DFT results

C4Cl4S3 (space group P-1, triclinic) was studied in HSE06+D3(BJ), where its volume of the unit cell (22 atoms) equals 458.4 Å³. Ba5As2OSe (space group P4/mmm, tetragonal) was studied in r2SCAN, where its unit cell volume (9 atoms) equals 312.1 Å³. Bi2VO5 (space group Ama2, orthorhombic) was studied in r2SCAN+U, where its unit cell volume (96 atoms) equals 1346 Å³ and its volume per atom equals 14.02 Å³. Fe5In2Si (space group I4/mmm, tetragonal) was studied in r2SCAN, where its unit-cell volume equals 224.0 Å³, its number of formula units Z equals 2 and its volume per atom equals 14.00 Å³.